Computed values

Ba$_{2}$PdGa$_{10}$ (I4/mmm, no. 139) by r²SCAN (remark: metallic, and in good metals electrons carry most of the heat) → B/G 2.04, compressional wave velocity 3.95 km/s, transverse elastic wave velocity v$_{t}$ 2.15 km/s, average speed of sound 2.40 km/s, θ$_{Debye}$ 259 K, minimum lattice contribution to the thermal conductivity 0.60 W/m-K
HfTaMo (Imma) by r²SCAN → calculated electronic band gap 0.00 eV
α-AgF2 (Pbca), at 300 K by r²SCAN → upper cut-off frequency enclosing 50% of the integrated spectral thermal conductivity κ(ω) 59 cm⁻¹, upper cut-off frequency enclosing 90% of the integrated spectral thermal conductivity κ(ω) 301 cm⁻¹
C$_{12}$H$_{9}$ClMnN$_{8}$ (P$\bar{1}$, no. 2) by r2SCAN+rVV10 → stiffness matrix element C$_{24}$ -1.3 GPa, stiffness matrix element C$_{25}$ 1.2 GPa, stiffness matrix element C$_{26}$ -5.0 GPa, stiffness matrix element C$_{34}$ 2.7 GPa, stiffness matrix element C$_{35}$ 5.6 GPa, stiffness matrix element C$_{36}$ -0.3 GPa
Y$_{3}$HgTe$_{2}$ (Immm, no. 71) by r2SCAN+rVV10 → magnetization M 0.00 Bohr magnetons per atom
Mg$_{2}$Sn$_{3}$O$_{8}$ (P6$_{3}$mc, no. 186) by r²SCAN → highest lattice vibrational frequency 683 cm⁻¹, ω$_{LO}$,max at Γ 683 cm⁻¹, DOS-weighted average phonon frequency ω$_{av}$ 379 cm⁻¹, Debye temperature from the first moment of the phonon density of states 728 K, max. phononic bandgap width 17 cm⁻¹, phonon zero-point energy E$_{ZP}$ 70.5 meV atom⁻¹
Ca$_{5}$Au$_{2}$Cd (I4/mcm, no. 140) by r²SCAN → B$_{0}$ 35 GPa
Hf$_{2}$Ti$_{2}$Pd (I4/mmm, no. 139), spin polarization neglected by r²SCAN → mass density 10.09 g/cm³, cohesive energy of the solid 5.47 eV/atom, density of states at the Fermi level 1.333 per eV per atom